Calculated properties

r2SCAN gives YMn10Fe2 in C2221 a magnetic moment per formula unit of 0.00 μB.